When cubic calcium titanium oxide is calculated with DFT-PBE, the cell volume V (Z = 1) is 58.69 Å³.
We ran DFT-PBEsol on PdPt5AlIn (Immm) and found that its unit cell volume (Z = 2) is 243.2 Å³.
When ordered Cs<sub>0.5</sub>Na<sub>0.5</sub>HI<sub>2</sub> (I422, #97) is calculated with PET-MAD-S 1.6 (machine-learned potential), the conventional cell volume is 587.5 Å³ and the number of atoms in the cell is 16.
When Mo3As2P (P-62c) is calculated with DFT-PBEsol, the unit cell volume is 183.0 Å³, the number of formula units Z is 2 and the volume per atom is 15.25 Å³.
When FeOCl (Pmmn) is calculated with vdW-DF2, the conventional cell volume (Z = 2) is 103.9 Å³.
When BiFe2AlO6 (R3) is calculated with DFT-PBE, the cell volume V (hexagonal axes) is 338.6 Å³, the number of formula units Z is 3 and the volume per atom is 11.29 Å³.
We ran SevenNet-l3i5 (machine-learned potential) on 2H-indium(III) arsenide and found that its cell volume V (Z = 2) is 118.2 Å³ and its volume per atom is 29.55 Å³.
When the hafnium niobium boride HfNb<sub>2</sub>B<sub>4</sub> (Immm, #71) is calculated with r2SCAN+SOC, the cell volume V is 150.4 Å³ and the number of atoms in the cell is 14.